Within r2SCAN+rVV10 with HSE06 band edges, the 2D heterostructure PtSe2/WSSe is found to have a CBO (top layer relative to the bottom layer) of -0.721 eV.